| crystal | symmetry | functional | absorption cross section per unit volume of a small sphere in water from 400 to 700 nm [μm²/μm³] | absorption cross section per unit volume of a small sphere in water from 700 to 1350 nm [μm²/μm³] |
|---|---|---|---|---|
| Y4PdZn2Al | R-3m, rhombohedral | r2SCAN | 17 | 7.7 |
| BaAlGe | P6_3/mmc, hexagonal | r2SCAN | 12 | 7.5 |
| Pd4Au5 | Immm | r2SCAN | 20 | 4.8 |
| Sc2Pd3Si5 | Ibam, orthorhombic | r2SCAN | 14 | 5.1 |